Simulation summary

When Fe9Al2Zn (space group P-3m1, No. 164) is calculated with GGA-PBEsol, the cell volume V (12 atoms) is 139.1 Å³.
We ran GGA-PBE on AgAl (space group R-3m, No. 166) and found that its cell volume V (hexagonal axes, 12 atoms) is 204.4 Å³.
We ran PET-OMat-S (machine-learned potential) on MgMn2F6 (space group R-3, No. 148) and found that its cell volume V (hexagonal axes) is 432.4 Å³ and its number of atoms in the cell is 27.
We ran PET-OMAD-S+D3(BJ) (machine-learned potential) on SnOS (space group P-4m2, No. 115) and found that its cell volume V is 106.4 Å³ and its number of formula units Z is 2.